DFT results

At the BEEF-vdW level, HfZr3Co4Ni4In4 (space group P-43m) (remark: doubtful) shows a unit cell volume of 253.1 Å³ and a number of atoms in the cell of 16. At the WC level, WRhCu2 (space group P4/mmm) shows a unit cell volume of 53.03 Å³, a number of formula units Z of 1 and a volume per atom of 13.26 Å³. At the DFT-r2SCAN level, LiCuAsO4 (space group Imma) shows a unit cell volume of 278.3 Å³ and a number of atoms in the cell of 28. At the DFT-r2SCAN level, Ta3Mo3ReOs (space group Ia-3) shows a unit cell volume of 1041 Å³ and a number of formula units Z of 8. According to DFT-PBE, Te7Se2 (space group P1) has a unit cell volume (9 atoms) of 300.3 Å³. According to r2SCAN+rVV10, TlGeBr3 (space group Pnma) has a unit cell volume of 593.2 Å³ and a number of formula units Z of 4. At the r2SCAN+U+rVV10 level, delafossite CuGaO2 shows a unit cell volume (hexagonal axes) of 129.8 Å³, a number of atoms in the cell of 12 and a volume per atom of 10.82 Å³. At the DFT-HSE06 level, TiRhPtCu (space group Pmmm) shows a unit cell volume of 54.96 Å³ and a number of formula units Z of 1.